First-principles data

- monoclinic NaPr2OsO6 (P21/c, monoclinic): r²SCAN maximum phonon frequency 708 cm^-1, phonon band centre 320 cm^-1, Debye temperature from the mean phonon frequency 614 K, maximum phonon gap 36 cm^-1, zero-point energy 59.6 meV per atom, c_V(298 K) 0.337 J/(g K)
- Pd3P2S8 (P-3m1): r²SCAN+rVV10 maximum phonon frequency 749 cm^-1, highest Γ-point LO phonon wavenumber 749 cm^-1, phonon band centre 262 cm^-1, Debye temperature from the mean phonon frequency 502 K, maximum phonon gap 220 cm^-1, zero-point energy 48.7 meV per atom